DFT results

Formula & Symmetry & Functional & Result \\
\hline
MoCrCo & Imma & r²SCAN & E above hull 171 meV per atom; cohesive energy per atom 4.44 eV atom⁻¹; DOS at EF 0.65 per eV per atom; bare electronic specific heat coefficient γ 4.62 mJ/(mol K²); ρ 9.17 g cm⁻³ \\
CaIr2Zn9 & I41/amd & r²SCAN & E above hull 27 meV per atom; cohesive energy per atom 2.75 eV atom⁻¹; DOS at EF 0.36 per eV per atom; bare electronic specific heat coefficient γ 10.1 mJ/(mol K²); ρ 8.92 g cm⁻³; ΔHf (incl. SOC) -0.283 eV atom⁻¹ \\